RbAuSi4As4 (P2/m)
functional: r²SCAN+rVV10
unit-cell volume: 247.5 Å³
number of atoms in the cell: 10

NbCoSi (P-62m)
functional: AM05
unit-cell volume: 117.4 Å³
number of formula units Z: 3